DFT results

Al1 Pt6 Sc5 in Immm was studied in r²SCAN, where its ΔEf equals -1.25 eV atom⁻¹.

As1 K1 Zn1 in P-6m2 was studied in r2SCAN+rVV10, where its ΔEf equals -0.58 eV atom⁻¹.